## IGZO (InGaZnO4) (Imma)
DFT-LDA results
mean atomic volume: 11.3 Å3/atom

## ScZrInGa (P4mm)
r2SCAN meta-GGA results
absolute value of the nuclear quadrupole coupling constant of zirconium: 14.0 MHz
highest-frequency Zr NQR line: 4.20 MHz
principal component of the electric field gradient at the indium site: -13.2 ×10²¹ V/m²
asymmetry parameter of the electric field gradient at In: 0.00
absolute value of the nuclear quadrupole coupling constant of indium: 247 MHz
highest-frequency In NQR line: 41.1 MHz

## Pd7Ge4 (Imm2)
r2SCAN meta-GGA results
electronic DOS in a window of about ±0.4 eV centered on the Fermi energy: 0.322 states/eV per atom

## CaH4SeO6 (C2/c), neutral H vacancy defect (site 1 of 2), 24-atom supercell, elemental reference states
MACE-MPA-0 (machine-learned potential) results
energy of formation: 3.27 eV

## SrAl2 (I41/amd)
BLYP results
mean atomic volume: 28.7 Å3/atom

## K3Tl5Br8 (R-3m)
r²SCAN+rVV10 results
square root of the per-axis mean-square displacement (MSD) of K at 0 K: 0.068 Å
square root of the per-axis mean-square displacement (MSD) of Tl at 0 K: 0.049 Å
square root of the per-axis mean-square displacement (MSD) of Br at 0 K: 0.060 Å

## FeAlO(PO4) (P21/c)
r²SCAN+U results
specific heat at constant volume at 298 K: 0.667 J/g·K

## C3H9ClN4O7 (P-1)
r²SCAN+rVV10 results
bulk modulus B0: 18 GPa

## F-43m AlP(110) on Fm-3m PbS(100)
r²SCAN+rVV10 with HSE06 band edges results
valence band discontinuity ΔEv (positive if higher in AlP): -0.54 eV

## Cd2SeS (P3m1)
r2SCAN meta-GGA results
mean atomic volume: 27.0 Å3/atom

## Ni7Si3 (C2/m)
r2SCAN meta-GGA results
⟨q_Bader⟩(Ni): -0.24 e
⟨q_Bader⟩(Si): 0.56 e

## NdSF (P4/nmm)
r²SCAN0 results
largest local magnetic moment (spin contribution): 2.730 μ_B